- KCdAsCl$_6$ in #149: r2SCAN+rVV10 heat of formation -1.3 eV/atom
- LiAuF$_4$ (lithium tetrafluoroaurate) in #15, at a temperature of 300 K: r2SCAN meta-GGA phonon thermal conductivity along the a axis 2.4 W/m·K, κ$_L$,b 1.2 W/m·K, lattice thermal conductivity along the c axis 2.4 W/m·K
- GeIrSe in #4, Se monovacancy, 2a site at x = 0.15, y = 0.75, z = 0.62, growth conditions giving the lowest defect formation energy: r2SCAN with HSE06 band edges (remark: further charges may be stable) E$_{form}$ at the VBM (q = 0) 2.24 eV, E$_{form}$ at the VBM (q = -1) 3.31 eV, E$_{form}$ at the VBM (q = -2) 4.42 eV, E$_{form}$ at the VBM (q = -3) 6.20 eV, E$_{form}$ at the VBM (q = -4) 7.83 eV
- Mg2TiAlB8 in P6/mmm, spin-orbit: if heavy: r2SCAN meta-GGA r2SCAN resistivity of a square wire of width 8 nm at 300 K, including any spin-orbit correction 17.0 uOhm cm
- ordered Hf$_{1.5}$Ti$_{0.5}$SnC in #156: r2SCAN meta-GGA N(E$_F$) with SOC 0.41 per eV per atom
- Al7Au3Dy in No. 167: r2SCAN meta-GGA compression modulus 114 GPa
- bismuth palladium oxide (Bi$_2$PdO$_4$) in #61: r2SCAN meta-GGA Bader volume averaged over Bi sites 19.6 Å^3, Bader volume averaged over Pd sites 17.1 Å^3, Bader volume averaged over O sites 12.4 Å^3
- ordered YCo$_2$Si$_{0.5}$Ge$_{0.5}$ in #38, 1/1 superlattice: SevenNet-0 (machine-learned potential) compression modulus 135 GPa
- scandium iron silicide (Sc$_2$Fe$_3$Si) in #194: phonons alone in PBEsol, with the spins held in order, at 300 K phonon-limited electron mean free path at 300 K 5.4 nm, phonon-limited electrical resistivity at 300 K 66.49 uOhm cm
- CaYbZn4 in Imm2: r2SCAN meta-GGA calcium 3d density of states at the Fermi energy per eV per calcium atom 0.52, ytterbium 5d density of states at the Fermi energy per eV per ytterbium atom 0.85, ytterbium 4f density of states at the Fermi energy per eV per ytterbium atom 1.00, zinc 3d density of states at the Fermi energy per eV per zinc atom 0.006
- CaS$_2$O$_7$ (calcium pyrosulfate) in #2: r2SCAN meta-GGA phonon free energy at 50 K 95 meV per atom, phonon free energy at 100 K 93 meV per atom, phonon free energy at 200 K 82 meV per atom, phonon free energy at 298 K 65 meV per atom, phonon free energy at 600 K -18 meV per atom, phonon free energy at 1000 K -177 meV per atom
- double perovskite La2ZnIrO6, (010)-oriented surface, outermost layer 2 O, subsurface La: r2SCAN meta-GGA tensile surface stress τ averaged over in-plane directions 0.9 N/m
- Na$_2$CaMnAl$_2$(PO$_4$)$_2$(OH)$_2$F$_4$ in #2: r2SCAN+U magnetic ordering temperature in the mean-field approximation 5.4 K, θ$_{CW}$ -5.4 K, width of the magnon spectrum 0.56 meV, spin-wave velocity v$_{sw}$ (maximum) 0.46 km s⁻¹, magnon velocity (minimum) 0.02 km s⁻¹
- K2NiF4-type Ca2GeO4 in I4/mmm: r2SCAN meta-GGA (remark: has imaginary modes) maximum imaginary frequency in the phonon spectrum (given as negative) -109 cm^-1, highest lattice vibrational frequency 859 cm^-1, frequency of the uppermost LO branch as q → 0 808 cm^-1
- C$_4$H$_4$I$_2$ZnN$_2$ in #74: r2SCAN+D3(BJ) (remark: doubtful: it includes the strain energy of another functional's geometry) heat of formation -0.2 eV/atom
- Mn-Sn compound Mn$_3$Sn in #194, under an applied pressure of 4 GPa: rVV10 net magnetization 1.2 μB per atom